Simulation summary

formula	symmetry	method	remark	result
VFeCoGa	F-43m	DFT (r2SCAN)	doubtful	cell volume V 185.8 Å³; number of formula units Z 4
Fe2P-type Pt2Ge	-	r2SCAN+D3	-	cell volume (9 atoms) 137.1 Å³
Mg6MnAs2	P-62m	DFT (r2SCAN)	-	cell volume (Z = 1) 180.8 Å³
In2Ga3N5	R3m	GFN1-xTB (tight binding)	-	unit cell volume (hexagonal axes, 30 atoms) 433.9 Å³
PbGeSi2O8	P3m1	DFT-PBE	-	unit cell volume 259.5 Å³; number of atoms in the cell 12
Li2HfAs2	P-3m1	r2SCAN+rVV10	-	volume of the conventional unit cell 90.75 Å³; number of formula units Z 1; volume per atom 18.15 Å³
CuZnO2	P3m1	RPBE	-	volume of the conventional unit cell (Z = 1) 50.25 Å³
Hf3C2P	P-3m1	hybrid DFT (HSE06)	-	cell volume V (6 atoms) 85.09 Å³
Hf3Cr2Ga6	Pmmn	DFT (r2SCAN)	-	unit cell volume 366.5 Å³; number of formula units Z 2
VO2F	P21	r2SCAN+rVV10	-	cell volume (Z = 2) 99.44 Å³
PtAgCu2	P2/m	optB86b-vdW	-	cell volume 56.57 Å³; number of formula units Z 1
BaBi2	Cmcm	DFT-PBEsol	-	cell volume (Z = 4) 423.6 Å³